According to r2SCAN+rVV10, triclinic Cr1 O7 Sc1 Ta1 [P1] has a unit-cell volume (Z = 1) of 127.5 Å³ and a volume per atom of 12.75 Å³.